DFT results

[r2SCAN+rVV10] TmBiS3 in P213: V/N = 25.7 A^3/atom
[DFT (LDA)] ZnSnSbP in Cc, no. 9: V/N = 25.5 A^3/atom